| formula | space group | method | SOC-induced valence-band spin splitting [meV] | linear spin-splitting coefficient for holes [eV Å] | conduction band spin-splitting energy [meV] | spin-splitting strength α in the conduction band [eV Å] |
|---|---|---|---|---|---|---|
| AuOCl | R-3 | r²SCAN + spin-orbit coupling | 0.00 | 0.00 | 0.00 | 0.00 |